DFT results

* BaSrRhIn [R3m]: r²SCAN+rVV10 cell volume (hexagonal axes, Z = 3) 457.2 Å³
* YAuCu₄ [F-43m]: r2SCAN cell volume V 353.1 Å³, number of formula units Z 4, volume per atom 14.71 Å³
* Mn₃Ta₅ [P4/mmm]: MACE-MPA-0 (machine-learned potential) conventional cell volume (Z = 1) 122.6 Å³
* BaCdSbF [P4/nmm]: PBE conventional cell volume (Z = 2) 212.9 Å³
* YZnRhGe₂ [I-4m2]: PBEsol volume of the conventional unit cell (10 atoms) 171.9 Å³
* Ti₃B₄C₂ [R-3m]: r2SCAN unit cell volume (hexagonal axes, 27 atoms) 242.2 Å³, volume per atom 8.970 Å³
* Hf₂BTe [P6₃/mmc]: PBE unit cell volume (8 atoms) 150.5 Å³, volume per atom 18.81 Å³
* Ba2TiNbO6 [P4/mmm]: PBE unit cell volume (10 atoms) 135.7 Å³, volume per atom 13.57 Å³
* YLaO₃ [P3m1]: r2SCAN cell volume V (Z = 1) 74.94 Å³, volume per atom 14.99 Å³
* AgPdIn₂Bi₂ [F222]: HSE06 unit cell volume 567.2 Å³, number of atoms in the cell 24
* hexagonal boron nitride: GFN1-xTB (tight binding) conventional cell volume 36.76 Å³, number of atoms in the cell 4
* In₂Si [I4/mcm]: PBEsol cell volume V (12 atoms) 266.9 Å³, volume per atom 22.24 Å³
* Sn₂Hg₃Se₂Te₃ [C2/m]: r2SCAN cell volume (20 atoms) 555.2 Å³, volume per atom 27.76 Å³
* NaBaAs [F-43m]: MS2 conventional cell volume (Z = 4) 415.2 Å³, volume per atom 34.60 Å³
* lanthanum monoxide (LaO) [Fm-3m]: PET-OMat-S (machine-learned potential) cell volume (8 atoms) 137.5 Å³
* dichromium boride (Cr₂B) [I4/mcm]: r²SCAN-L conventional cell volume (Z = 4) 110.8 Å³
* Rb2C6H [R-3m]: r²SCAN+rVV10 unit cell volume (hexagonal axes) 425.8 Å³, number of atoms in the cell 27, volume per atom 15.77 Å³
* NiCu2Sn4 [R-3m]: r2SCAN cell volume (hexagonal axes, 21 atoms) 408.0 Å³
* TiAgCuSn [F-43m]: SCAN volume of the conventional unit cell 264.9 Å³, number of atoms in the cell 16, volume per atom 16.55 Å³
* cobalt(IV) oxide (CoO₂) [Pnma]: r²SCAN+rVV10 unit-cell volume (12 atoms) 107.4 Å³
* cassiterite (tin(IV) oxide): PBEsol unit cell volume 73.06 Å³, number of atoms in the cell 6, volume per atom 12.18 Å³
* HfZrTiN₃ [I4mm]: SevenNet-0 (machine-learned potential) volume of the conventional unit cell (12 atoms) 135.7 Å³
* B₆N₅P [Cm]: SevenNet-l3i5 (machine-learned potential) unit cell volume (Z = 2) 160.3 Å³
* Fe2NiPd [P4/mmm]: LDA volume of the unit cell (Z = 1) 46.47 Å³, volume per atom 11.62 Å³